Simulation summary

DFT-r2SCAN gives Ag6Al5 intermetallic (Cm) an interband ε2 (0.5 eV) of 186, an interband ε2 (0.75 eV) of 100, an interband ε2 (1 eV) of 59, an interband ε2 (1.25 eV) of 41, an interband ε2 (1.5 eV) of 32 and an interband ε2 (2 eV) of 20.